| crystal | symmetry | method | remark | result |
|---|---|---|---|---|
| orthorhombic Li4SiSe4 | Cmcm, no. 63 | r²SCAN | - | formation energy relative to the convex hull 45 meV/atom; E_coh 3.48 eV/atom; calculated density 3.22 g/cc |
| orthorhombic Na2CdTe2 | Ibam, no. 72 | r²SCAN+rVV10 | - | formation energy relative to the convex hull 27 meV/atom; E_coh 2.58 eV/atom; calculated density 4.48 g/cc; ΔHf (incl. SOC) -0.851 eV/atom |
| rhombohedral NaIn2UCl6 | R3, no. 146 | r²SCAN+U | - | formation energy relative to the convex hull 39 meV/atom; calculated density 3.72 g/cc |
| pyrochlore Lu2Sn2O7 | - | r²SCAN | - | formation energy relative to the convex hull 0.0 meV/atom; E_coh 5.98 eV/atom; calculated density 8.50 g/cc; ΔHf (incl. SOC) -2.785 eV/atom |
| monoclinic CrS2IO8 | C2/m, no. 12 | r²SCAN+U | - | formation energy relative to the convex hull 48 meV/atom; calculated density 3.23 g/cc; ΔHf (incl. SOC) -1.465 eV/atom |
| monoclinic K2Ag2MgBr6 | C2/m, no. 12 | r²SCAN+rVV10 | - | formation energy relative to the convex hull 80 meV/atom; E_coh 2.99 eV/atom; calculated density 4.02 g/cc |
| monoclinic C14H16N2 | P2_1/c, no. 14 | r²SCAN+rVV10 | - | formation energy relative to the convex hull 140 meV/atom; E_coh 4.89 eV/atom; calculated density 1.31 g/cc |
| Bi3AsS6 | Cmc21 | r²SCAN+rVV10 | - | formation energy relative to the convex hull 89 meV/atom; E_coh 3.21 eV/atom; calculated density 5.82 g/cc; ΔHf (incl. SOC) -0.196 eV/atom |
| Cs3Cr2O8H | C2/c | r²SCAN | - | formation energy relative to the convex hull 3 meV/atom; E_coh 4.43 eV/atom; calculated density 3.92 g/cc |
| tetragonal Y5Ni2In | I4/mcm, no. 140 | r²SCAN | - | formation energy relative to the convex hull 31 meV/atom; E_coh 4.40 eV/atom; calculated density 5.65 g/cc |
| hexagonal KNiCl3 | P6_3cm, no. 185 | r²SCAN+U | - | formation energy relative to the convex hull 0.0 meV/atom; calculated density 2.81 g/cc |
| rhombohedral Ca2YBiO6 | R3, no. 146 | r²SCAN | - | formation energy relative to the convex hull 0.0 meV/atom; E_coh 5.42 eV/atom; calculated density 5.52 g/cc; ΔHf (incl. SOC) -2.615 eV/atom |
| Rb3PaPu3Se8 | R-3m | r²SCAN+rVV10 | - | formation energy relative to the convex hull 3 meV/atom; E_coh 4.59 eV/atom; calculated density 6.10 g/cc; ΔHf (incl. SOC) -1.771 eV/atom |
| tetragonal Li2TlI2Br | P-4m2, no. 115 | r²SCAN+rVV10 | - | formation energy relative to the convex hull 24 meV/atom; E_coh 2.91 eV/atom; calculated density 4.93 g/cc; ΔHf (incl. SOC) -1.214 eV/atom |
| trigonal PbPmInBr6 | P-31c, no. 163 | r²SCAN+rVV10 | 4f levels left out | formation energy relative to the convex hull 59 meV/atom; calculated density 4.67 g/cc; ΔHf (incl. SOC) -1.396 eV/atom |
| trigonal Cs3Cm(PO4)2 | P-3m1, no. 164 | r²SCAN | - | formation energy relative to the convex hull 0.0 meV/atom; E_coh 5.24 eV/atom; calculated density 5.39 g/cc; total magnetization 0.00 μB per formula unit; ΔHf (incl. SOC) -2.711 eV/atom |